First-principles data

At the r²SCAN level, Nb<sub>4</sub>W<sub>2</sub>Mo<sub>3</sub> (P-3m1) (-0.5% equibiaxial strain in (0001)) shows an a-axis lattice constant of 4.520 Å, a unit cell dimension c of 8.438 Å, a density of 11.42 g/cm^3, an average nearest-neighbour interatomic distance of 2.744 Å, a shortest bond length from W to its first coordination sphere of 2.720 Å and a distance from W to its farthest first-shell neighbor of 2.850 Å.